Simulation summary

* tetragonal Ti5Zn2Ga (space group #139): r2SCAN formation energy from the elements -0.3 eV atom⁻¹
* orthorhombic Ba3Nb2O7 (space group #65): r²SCAN+rVV10 formation energy from the elements -3.1 eV atom⁻¹
* monoclinic FePd2PtNi4 (space group #6): MACE-MPA-0 (machine-learned potential) formation energy from the elements 0.0 eV atom⁻¹
* Al3BP2As2 (space group Pmm2): SCAN (remark: doubtful: it includes the strain energy of another functional's geometry) formation energy from the elements -0.4 eV atom⁻¹
* AlB2-type lutetium diboride: PET-OMATPES (a learned potential that was trained on r²SCAN), at its own relaxed structure and not DFT's formation energy from the elements -0.8 eV atom⁻¹
* CsCl-type HfOs: r2SCAN formation energy from the elements -0.8 eV atom⁻¹; vs measured: formation enthalpy -93.4 kJ/mol
* orthorhombic YSc5Ga6 (space group #71): r2SCAN formation energy from the elements -0.6 eV atom⁻¹
* HoN (space group Fm-3m): r²SCAN+D3 formation energy from the elements -2.1 eV atom⁻¹; vs measured: formation enthalpy -356 kJ/mol (rock salt)
* monoclinic tin(II) phosphite (space group #9): r²SCAN+rVV10 formation energy from the elements -1.7 eV atom⁻¹
* orthorhombic LuTaN2O (space group #46): optB86b-vdW (remark: doubtful: it includes the strain energy of another functional's geometry) formation energy from the elements -2.1 eV atom⁻¹
* Cu5Ge2S7 (space group C2): HSE06 formation energy from the elements -0.4 eV atom⁻¹
* tetragonal CsK2PdF5 (space group #127): r2SCAN formation energy from the elements -2.5 eV atom⁻¹